crystal & space group & method & mean atomic volume [A^3/atom] \\
\hline
KNaBa2Br6 & R3 & r2SCAN & 39.5 \\